Simulation summary

PET-OMAD-S (machine-learned potential) gives TiZrB4 (space group P6/mmm) an entropy at 298.15 K of 66.12 J/(mol K).